Co2Pt3PdNi2 (Pmm2, No. 25) was studied in PBE, where its unit-cell volume (Z = 1) equals 107.3 Å³ and its volume per atom equals 13.42 Å³.

TiSnS2Se2 (P1) was studied in rVV10 (remark: doubtful: it relaxed to a cell whose proportions differ from the given one's by over 8%), where its unit-cell volume equals 141.9 Å³ and its number of formula units Z equals 1.

InTi2AlSb4 (R3m, No. 160) was studied in SevenNet-0 (machine-learned potential), where its conventional cell volume (hexagonal axes) equals 698.2 Å³ and its number of formula units Z equals 3.

Within optB88-vdW, Ta2PtPd (Cmmm, No. 65) is found to have a unit cell volume of 130.9 Å³, a number of atoms in the cell of 8 and a volume per atom of 16.37 Å³.

HgSe2 (C2/c, No. 15) was studied in r2SCAN+rVV10, where its unit cell volume equals 329.6 Å³, its number of formula units Z equals 4 and its volume per atom equals 27.47 Å³.

LaTiPt2Al (I-4m2, No. 119) was studied in MACE-MPA-0 (machine-learned potential), where its conventional cell volume equals 202.6 Å³ and its number of atoms in the cell equals 10.

Within r2SCAN+rVV10, AgSe2Br6 (P-1) is found to have a unit cell volume of 272.6 Å³ and a number of formula units Z of 1.

L12 YPd3 (Pm-3m, No. 221) was studied in MEAM (force field), where its cell volume (Z = 1) equals 69.70 Å³ and its volume per atom equals 17.42 Å³.